First-principles data

At the DFT (r2SCAN) level, Pd6Cu2Si (space group P42/mnm) shows a volume per atom of 14 Å³/atom.
According to PET-OMat-S (machine-learned potential), hexagonal Hf4InC2As (space group No. 187) has a volume per atom of 17 Å³/atom.
At the DFT (r2SCAN) level, Pr2Ni5B4 (space group C2/m) shows an ε″ (interband, 0.5 eV) of 42, an ε″ (interband, 0.75 eV) of 39, an ε″ (interband, 1 eV) of 33, an ε″ (interband, 1.25 eV) of 31, an ε″ (interband, 1.5 eV) of 25 and an ε″ (interband, 2 eV) of 16.
According to DFT (r2SCAN), tetragonal Mg2PdPt (space group No. 139) has a calculated band gap of 0.0 eV.
At the DFT (r2SCAN) level, Ba4BiInO8 (space group Cmmm) shows a slope of Eg versus pressure of 29.5 meV/GPa, a calculated band gap volume deformation potential of -2.94 eV, a calculated dE_g^dir/d ln V of -4.86 eV and a bulk modulus (K) of 99.6 GPa.
According to hybrid DFT (HSE06), Al substituting for Hg in HgZn2SSe2 (space group P3m1) (1 in 4) (remark: doubtful: it includes the strain energy of another functional's geometry) has a substitution energy E_sub of -0.6 eV.
According to DFT (r2SCAN), tetragonal ZnIn2SnP4 (space group No. 121) has a percent change in lattice parameter a per 1% change in volume of 0.34 and a percentage change in lattice constant c for a volume change of 1% of 0.31.
According to DFT (PBEsol), rhombohedral ZnGeN2 (zinc germanium dinitride) (space group No. 166) has a lowest Γ-point phonon frequency excluding acoustic modes (imaginary reported as negative) of 92.11 cm-1.
According to DFT (r2SCAN), hexagonal LaAu5 (space group No. 191) has a density of states within about 0.2 eV of the Fermi energy of 0.458 states/eV per atom, a Hill shear modulus of 27.84 GPa, an E_Hill of 77.55 GPa, an elastic stiffness constant C11 of 168.7 GPa, an elastic stiffness constant C12 of 100.5 GPa and an elastic stiffness constant C13 of 93.08 GPa.
At the DFT (r2SCAN) level, tetragonal Ti5Tc4Cu (space group No. 123) shows a Cu-site Vzz of -2.67 ×10²¹ V/m², an electric field gradient asymmetry η at the copper nucleus of 0.00, a magnitude of CQ(Cu) of 14.2 MHz and a highest zero-field quadrupole resonance frequency of the Cu nuclei of 7.11 MHz.
According to r²SCAN+U, TlAg2CeBr6 (space group R3) has a volume per atom of 33 Å³/atom.
According to DFT (r2SCAN), Y3PS6 (space group Cmc21) has a shear modulus of 20.9 GPa, an E of 55.4 GPa, a Poisson ratio of 0.33, a volumetric mass density of 3.42 g/cm³, a bulk modulus (K) of 52.8 GPa and a universal anisotropy index A^U of 1.5.
At the DFT (r2SCAN) level, trigonal TiSi3C4 (space group No. 156) (uniaxial strain ∥ [0001]: +2.4%) shows a lowest Γ-point phonon frequency excluding acoustic modes (imaginary reported as negative) of 115.1 cm-1, a mean phonon thermal conductivity κph at a temperature of 300 K of 126.8 W m-1 K-1, a lattice thermal conductivity κ⊥ (normal to c) at 300 K of 167.0 W m-1 K-1, a κL along the c axis at 300 K of 46.33 W m-1 K-1 and an isotopically pure lattice thermal conductivity κ_pure at 300 K, averaged over x, y and z of 142.4 W m-1 K-1.
At the DFT (r2SCAN) level, orthorhombic Sc6MnPd5 (space group No. 71) shows a net spin moment of 0.0 μ_B/atom.
According to DFT (r2SCAN), tetragonal SrPd4Sn4 (space group No. 87) has an ε″ (interband, 0.5 eV) of 20, an ε″ (interband, 0.75 eV) of 15, an ε″ (interband, 1 eV) of 17, an ε″ (interband, 1.25 eV) of 23, an ε″ (interband, 1.5 eV) of 26 and an ε″ (interband, 2 eV) of 32.
According to r²SCAN+rVV10, cubic ordered FrBr0.75Cl0.25 (space group No. 221) has an avg. Bader charge (Fr) of 0.85 e, an avg. Bader charge (Br) of -0.84 e and an avg. Bader charge (Cl) of -0.87 e.
At the r²SCAN with spin–orbit coupling level, Ag2MgSiS4 (space group I-42m) shows a valence-band spin splitting Δv of 6 meV, a linear-in-k valence-band spin-splitting parameter of 0.19 eV Å and a conduction-electron spin splitting of 0.00 meV.
At the DFT (PBEsol) level, HfZrZn2 (space group P4mm) shows a lowest Γ-point phonon frequency excluding acoustic modes (imaginary reported as negative) of 96.40 cm-1, a basal-plane ρe-ph at 300 K of 24.99 micro-ohm cm, a phonon-limited electrical resistivity ρc at 300 K of 59.04 micro-ohm cm, a dimensionless electron–phonon coupling λel-ph of 0.531 and an electron MFP at 300 K of 4.971 nm.
According to DFT (PBEsol), monoclinic CsCuF5 (space group No. 12) (cell parameters taken from CsAgF5) has a lowest Γ-point phonon frequency excluding acoustic modes (imaginary reported as negative) of 31.56 cm-1.
At the DFT (r2SCAN) level, tetragonal BaCoRuP2 (space group No. 119) shows a mean ε2 over 800–2500 nm (interband only, no Drude term) of 16.
According to r²SCAN+rVV10, U2O2IBr (space group P4mm) has a mn* parallel to the (001) plane of 3.4 m_0 and an electron effective mass along c of 6.6 m_0.
At the DFT (r2SCAN) level, SrCaRu2Ge2 (space group P4mm) shows a Ru–Ge nearest-neighbor distance of 2.48 Å, a Ca–Ru nearest-neighbor distance of 2.99 Å and a Sr–Ru nearest-neighbor distance of 3.16 Å.
At the DFT (r2SCAN) level, Zr5Ge3O (space group P63/mcm) shows a maximum ρλ over the transport axes of 31.1 ×10⁻¹⁶ Ω m².
According to DFT (r2SCAN), orthorhombic NiTe2 (nickel ditelluride) (space group No. 58) (remark: without LO-TO splitting) has a highest optical phonon frequency at Γ of 191 cm-1.
According to PET-OMat-S (machine-learned potential), monoclinic AgIr2Cu21 (space group No. 10) has a volume per atom of 12 Å³/atom.
Experiment gives unstrained ZrSiO4 (body-centred tetragonal, I41/amd) a band gap of 6.5 eV (approximate). At the hybrid DFT (HSE06) level, zircon-type ZrSiO4 ((110) plane strained biaxially by +2%, remaining dimensions unchanged) shows a calculated band gap of 6.2 eV.
According to r²SCAN+rVV10, monoclinic CeBr4 (cerium(IV) bromide) (space group No. 13) has a volume per atom of 35 Å³/atom.
According to DFT (PBEsol), a neutral Al vacancy in cubic RhCoZnAl (space group No. 216) (32-atom supercell, referenced to the pure elements) has a defect formation enthalpy ΔHf of 4.3 eV.
At the r²SCAN shifted to the HSE06 gap level, monoclinic LiSr2AtO6 (space group No. 12) shows a static refractive index n(0) of 1.97, an optical permittivity ε_opt of 3.87, a refractive index n (λ = 589 nm) of 2.03, a double refraction at long wavelengths of 0.018, a birefringence Δn at 589 nm of 0.022 and an Abbe number (νd) of 17.
According to DFT (r2SCAN), orthorhombic La2AuGa3 (space group No. 25) has a Re εr at 633 nm wavelength of 1.6 and an imaginary relative permittivity (2nk) at 633 nm of 13.
According to DFT (LDA), cubic SrMgIn2 (space group No. 225) has a lowest Γ-point phonon frequency excluding acoustic modes (imaginary reported as negative) of 78.98 cm-1.
According to DFT (PBEsol), monoclinic Cs2Rb2AuBr2Cl (space group No. 10) (remark: doubtful) has an electron effective mass of 0.63 m_0.